## ordered Ba0.5Sr0.5TiO3 (I4mm, tetragonal)
r2SCAN shifted to the HSE06 gap results
refractive index at long wavelengths: 2.22
electronic permittivity: 4.95
refractive index at 589 nm: 2.31
birefringence at long wavelengths: 0.035
birefringence at 589 nm: 0.051
Abbe number: 20
observed: Ba0.5Sr0.5TiO3 (alloy, Pm-3m): refractive index = 2.37 (film, at 600 nm, 298 K), electronic permittivity = 5.37 (298 K, square of refractive index, film deposited at 0% OMR, refractive index squared)